Bi2CaCu2Na2 in R-3m by HSE06 -> unit cell volume (hexagonal axes) 527.5 Å³, number of atoms in the cell 21, volume per atom 25.12 Å³
SnPb in Pmma by WC -> unit cell volume (4 atoms) 154.5 Å³, volume per atom 38.62 Å³
Ru2Si in Pnma by r2SCAN -> unit-cell volume 155.9 Å³, number of formula units Z 4, volume per atom 12.99 Å³
SnCuAg in I4/mmm by PET-OMAD-S (machine-learned potential) -> cell volume V 209.5 Å³, number of atoms in the cell 12